PBEsol predicts that LaN (space group P63/mmc) has a shear modulus (Hill average) of 21.04 GPa, a Young's modulus (Hill average) of 59.32 GPa, an elastic constant C11 of 131.0 GPa, an elastic constant C12 of 123.9 GPa and an elastic constant C13 of 70.89 GPa.
r2SCAN predicts that N₆Ti₅Zr (space group C2/m) has an absorption of a small sphere in water (400 to 700 nm) of 46 μm²/μm³ and an absorption of a small sphere in water (700 to 1350 nm) of 1.5 μm²/μm³.